Computed values

compound; space group; functional; remark; result
triclinic Cu3O14P4; P-1, no. 2; DFT (r2SCAN); -; "electrons per atom (filled shells, Cu 3d) 9.1; band centre from the valence band top (filled shells, Cu 3d) -2.48 eV; electrons per atom (filled shells, P 3p) 1.1; band centre from the valence band top (filled shells, P 3p) -5.81 eV; electrons per atom (filled shells, O 2p) 5.0; band centre from the valence band top (filled shells, O 2p) -3.48 eV"
rhombohedral neptunium monocarbide; R-3m, no. 166; DFT (r2SCAN); -; "sizes of spin moments (with spin-orbit coupling, Np) 2.53 μB; sizes of spin moments (with spin-orbit coupling, C) 0.25 μB; net spin moment (with spin-orbit coupling) 2.86 μB per formula unit"
orthorhombic Ce2CsSe5; Cmcm, no. 63; r2SCAN+rVV10; -; magnetic moment 0.0 μB per atom
amorphous Fe73B13Si7Zr7; -; DFT (r2SCAN); a learned potential made the glass; "density 7.136 g/cm³; formation energy -0.029 eV/atom"
SrGdCuTe3; Cmcm; r2SCAN+rVV10; -; "energy above hull 0.0 meV/atom; cohesive energy 4.38 eV/atom; density 6.43 g/cm³; formation energy with spin-orbit coupling -1.395 eV/atom"
tetragonal MoO6Sr2Zn; -; DFT (r2SCAN); -; "density 5.79 g/cm³; energy above competing phases 3 meV/atom; cohesive energy 5.37 eV/atom"
tetragonal IrMn2Si; I-4m2, no. 119; DFT (r2SCAN); -; "permittivity at 633 nm (ε1) 11; permittivity at 633 nm (ε2) 23"
orthorhombic Ag4GeZn8; Pmm2, no. 25; DFT (r2SCAN); -; "electrons per atom (filled shells, Ge 4p) 3.6; band centre from the Fermi level (filled shells, Ge 4p) -2.80 eV"